When Ca₂Pd₆Ge (#12) is calculated with r²SCAN, the field gradient Vzz (Ca) is 0.74 ×10²¹ V/m², the field gradient's asymmetry (Ca) is 0.05, the quadrupole coupling size (Ca) is 0.732 MHz, the highest NQR line (Ca) is 0.157 MHz, the field gradient Vzz (Ge) is -9.42 ×10²¹ V/m² and the field gradient's asymmetry (Ge) is 0.17. We ran r²SCAN+U on AlCrSbO6 (P42nm) and found that its field gradient Vzz (Al) is 0.63 ×10²¹ V/m², its field gradient's asymmetry (Al) is 0.42, its quadrupole coupling size (Al) is 2.22 MHz, its highest NQR line (Al) is 0.644 MHz, its field gradient Vzz (Cr) is -9.89 ×10²¹ V/m² and its field gradient's asymmetry (Cr) is 0.29. When CsPa(AsO₄)₂ (#164) is calculated with r²SCAN, the field gradient Vzz (Cs) is 6.76 ×10²¹ V/m², the field gradient's asymmetry (Cs) is 0.00, the quadrupole coupling size (Cs) is 0.561 MHz, the highest NQR line (Cs) is 0.120 MHz, the field gradient Vzz (Pa) is -0.86 ×10²¹ V/m² and the field gradient's asymmetry (Pa) is 0.00. When RbNaTeF6 (P312) is calculated with r²SCAN, the field gradient Vzz (Rb) is -1.46 ×10²¹ V/m², the field gradient's asymmetry (Rb) is 0.00, the quadrupole coupling size (Rb) is 4.70 MHz, the highest NQR line (Rb) is 2.35 MHz, the field gradient Vzz (Na) is 0.48 ×10²¹ V/m² and the field gradient's asymmetry (Na) is 0.00. We ran r²SCAN on AcTcO₄F₂ (#1) and found that its field gradient Vzz (Ac) is 38.2 ×10²¹ V/m², its field gradient's asymmetry (Ac) is 0.95, its field gradient Vzz (Tc) is 2.47 ×10²¹ V/m², its field gradient's asymmetry (Tc) is 0.80, its quadrupole coupling size (Tc) is 7.70 MHz and its highest NQR line (Tc) is 1.21 MHz. When Ca₈ZnAl₂ (#12) is calculated with r²SCAN, the field gradient Vzz (Al) is -1.39 ×10²¹ V/m², the field gradient's asymmetry (Al) is 0.65, the quadrupole coupling size (Al) is 4.91 MHz and the highest NQR line (Al) is 1.38 MHz. When W2Co21B6 (Fm-3m) is calculated with r²SCAN, the field gradient Vzz (W) is 0.00 ×10²¹ V/m², the field gradient Vzz (B) is 0.36 ×10²¹ V/m², the field gradient's asymmetry (B) is 0.00, the quadrupole coupling size (B) is 0.356 MHz and the highest NQR line (B) is 0.178 MHz. We ran r²SCAN on RhTi₂Te₄ (#12) and found that its field gradient Vzz (Rh) is 3.71 ×10²¹ V/m², its field gradient's asymmetry (Rh) is 0.60, its field gradient Vzz (Ti) is 2.10 ×10²¹ V/m², its field gradient's asymmetry (Ti) is 0.25, its quadrupole coupling size (Ti) is 12.5 MHz and its highest NQR line (Ti) is 2.67 MHz. We ran r²SCAN+rVV10 on Ba₈SbP₃Br₄ (#166) and found that its field gradient Vzz (Sb) is 5.27 ×10²¹ V/m², its field gradient's asymmetry (Sb) is 0.00, its quadrupole coupling size (Sb) is 69.2 MHz, its highest NQR line (Sb) is 20.8 MHz, its field gradient Vzz (P) is 1.28 ×10²¹ V/m² and its field gradient's asymmetry (P) is 0.46. When aluminogermanate sodalite Na₄Al₃Ge₃O₁₂Cl is calculated with r²SCAN, the field gradient Vzz (O) is 9.05 ×10²¹ V/m², the field gradient's asymmetry (O) is 0.27, the quadrupole coupling size (O) is 5.60 MHz, the highest NQR line (O) is 1.66 MHz and the field gradient Vzz (Cl) is 0.00 ×10²¹ V/m². When Rb₄IrSbCl₁₂ (#123) is calculated with r²SCAN+rVV10, the field gradient Vzz (Rb) is -1.30 ×10²¹ V/m², the field gradient's asymmetry (Rb) is 0.33, the quadrupole coupling size (Rb) is 4.18 MHz, the highest NQR line (Rb) is 2.13 MHz, the field gradient Vzz (Sb) is 0.92 ×10²¹ V/m² and the field gradient's asymmetry (Sb) is 0.00. We ran r²SCAN on SrY₂Sn₉ (#123) and found that its field gradient Vzz (Sr) is 1.37 ×10²¹ V/m², its field gradient's asymmetry (Sr) is 0.00, its quadrupole coupling size (Sr) is 10.1 MHz, its highest NQR line (Sr) is 1.68 MHz, its field gradient Vzz (Y) is -1.14 ×10²¹ V/m² and its field gradient's asymmetry (Y) is 0.00. We ran r²SCAN+rVV10 on GaSnON (Pca21) and found that its field gradient Vzz (Ga) is 5.61 ×10²¹ V/m², its field gradient's asymmetry (Ga) is 0.35, its quadrupole coupling size (Ga) is 23.2 MHz, its highest NQR line (Ga) is 11.8 MHz, its field gradient Vzz (Sn) is -27.9 ×10²¹ V/m² and its field gradient's asymmetry (Sn) is 0.28. When AgBiOTe (#129) is calculated with r²SCAN, the field gradient Vzz (Ag) is -1.81 ×10²¹ V/m², the field gradient's asymmetry (Ag) is 0.00, the field gradient Vzz (Bi) is -7.69 ×10²¹ V/m², the field gradient's asymmetry (Bi) is 0.00, the quadrupole coupling size (Bi) is 78.5 MHz and the highest NQR line (Bi) is 13.1 MHz. We ran r²SCAN on BaCa3Au (Pm-3m) and found that its field gradient Vzz (Ba) is 0.00 ×10²¹ V/m² and its field gradient Vzz (Au) is 0.00 ×10²¹ V/m². We ran r²SCAN+U on RbMnCl₂F (#123) and found that its field gradient Vzz (F) is 8.93 ×10²¹ V/m² and its field gradient's asymmetry (F) is 0.00. When Li3LaAs2 (P-3m1) is calculated with r²SCAN, the field gradient Vzz (La) is -1.61 ×10²¹ V/m², the field gradient's asymmetry (La) is 0.00, the quadrupole coupling size (La) is 8.02 MHz, the highest NQR line (La) is 1.72 MHz, the field gradient Vzz (As) is 0.98 ×10²¹ V/m² and the field gradient's asymmetry (As) is 0.00. When Sr3Ga3Al2 (Cmcm) is calculated with r²SCAN, the field gradient Vzz (Al) is -0.56 ×10²¹ V/m², the field gradient's asymmetry (Al) is 0.71, the quadrupole coupling size (Al) is 2.00 MHz and the highest NQR line (Al) is 0.554 MHz. We ran r²SCAN on Zr4NS5 (C2/m) and found that its field gradient Vzz (N) is -0.96 ×10²¹ V/m², its field gradient's asymmetry (N) is 0.36, its quadrupole coupling size (N) is 0.476 MHz and its highest NQR line (N) is 0.399 MHz. When ScTiCu₄GaAl (#123) is calculated with r²SCAN, the field gradient Vzz (Ga) is 1.06 ×10²¹ V/m², the field gradient's asymmetry (Ga) is 0.00, the quadrupole coupling size (Ga) is 4.36 MHz, the highest NQR line (Ga) is 2.18 MHz, the field gradient Vzz (Al) is -0.07 ×10²¹ V/m² and the field gradient's asymmetry (Al) is 0.00. When SrCo₂Ga₂ (#139) is calculated with r²SCAN, the field gradient Vzz (Sr) is -6.37 ×10²¹ V/m², the field gradient's asymmetry (Sr) is 0.00, the quadrupole coupling size (Sr) is 47.0 MHz, the highest NQR line (Sr) is 7.83 MHz, the field gradient Vzz (Co) is 1.66 ×10²¹ V/m² and the field gradient's asymmetry (Co) is 0.00. We ran r²SCAN on CaMg₃Rh₂ (#191) and found that its field gradient Vzz (Rh) is -6.85 ×10²¹ V/m² and its field gradient's asymmetry (Rh) is 0.72. We ran r²SCAN on W₂Zn₉Ga₃ (#164) and found that its field gradient Vzz (W) is -0.33 ×10²¹ V/m², its field gradient's asymmetry (W) is 0.00, its field gradient Vzz (Ga) is -16.5 ×10²¹ V/m², its field gradient's asymmetry (Ga) is 0.23, its quadrupole coupling size (Ga) is 68.3 MHz and its highest NQR line (Ga) is 34.4 MHz. We ran r²SCAN on ScMgIn (#194) and found that its field gradient Vzz (Sc) is -1.28 ×10²¹ V/m², its field gradient's asymmetry (Sc) is 0.00, its quadrupole coupling size (Sc) is 6.79 MHz, its highest NQR line (Sc) is 1.46 MHz, its field gradient Vzz (Mg) is -0.05 ×10²¹ V/m² and its field gradient's asymmetry (Mg) is 0.00. When RbCuMnS2 (I-4m2) is calculated with r²SCAN, the field gradient Vzz (Rb) is -2.02 ×10²¹ V/m², the field gradient's asymmetry (Rb) is 0.01, the quadrupole coupling size (Rb) is 6.52 MHz, the highest NQR line (Rb) is 3.26 MHz, the field gradient Vzz (Cu) is 0.06 ×10²¹ V/m² and the field gradient's asymmetry (Cu) is 0.05. When C₁₃H₁₈N₄S (#2) is calculated with r²SCAN+rVV10, the field gradient Vzz (S) is 22.3 ×10²¹ V/m², the field gradient's asymmetry (S) is 0.57, the quadrupole coupling size (S) is 37.4 MHz and the highest NQR line (S) is 19.7 MHz. We ran r²SCAN+rVV10 on Fr₂TlInCl₆ (#225) and found that its field gradient Vzz (Fr) is 0.00 ×10²¹ V/m², its field gradient Vzz (Tl) is 0.00 ×10²¹ V/m², its field gradient Vzz (In) is 0.00 ×10²¹ V/m², its field gradient Vzz (Cl) is 11.7 ×10²¹ V/m², its field gradient's asymmetry (Cl) is 0.00 and its quadrupole coupling size (Cl) is 23.0 MHz. We ran r²SCAN+U on Sr₂LaPuO₆ (#14) and found that its field gradient Vzz (Sr) is -6.09 ×10²¹ V/m², its field gradient's asymmetry (Sr) is 0.59, its quadrupole coupling size (Sr) is 44.9 MHz, its highest NQR line (Sr) is 7.27 MHz, its field gradient Vzz (La) is 6.43 ×10²¹ V/m² and its field gradient's asymmetry (La) is 0.57. We ran r²SCAN on Sc₃Ni₂CuAl₃ (#189) and found that its field gradient Vzz (Sc) is 1.81 ×10²¹ V/m², its field gradient's asymmetry (Sc) is 0.31, its quadrupole coupling size (Sc) is 9.62 MHz, its highest NQR line (Sc) is 2.04 MHz, its field gradient Vzz (Ni) is 7.31 ×10²¹ V/m² and its field gradient's asymmetry (Ni) is 0.00. We ran r²SCAN on ScFe₃Ge₂ (#191) and found that its field gradient Vzz (Sc) is 0.27 ×10²¹ V/m², its field gradient's asymmetry (Sc) is 0.00, its quadrupole coupling size (Sc) is 1.45 MHz, its highest NQR line (Sc) is 0.312 MHz, its field gradient Vzz (Fe) is -2.43 ×10²¹ V/m² and its field gradient's asymmetry (Fe) is 0.99. When Na₂PaTi₂S₆ (#12) is calculated with r²SCAN, the field gradient Vzz (Na) is -0.40 ×10²¹ V/m², the field gradient's asymmetry (Na) is 0.22, the quadrupole coupling size (Na) is 1.01 MHz, the highest NQR line (Na) is 0.509 MHz, the field gradient Vzz (Ti) is 0.87 ×10²¹ V/m² and the field gradient's asymmetry (Ti) is 0.07. When VPt6Al (P4/mmm) is calculated with r²SCAN, the field gradient Vzz (V) is -2.60 ×10²¹ V/m², the field gradient's asymmetry (V) is 0.00, the quadrupole coupling size (V) is 3.27 MHz, the highest NQR line (V) is 0.701 MHz and the field gradient Vzz (Al) is -0.01 ×10²¹ V/m².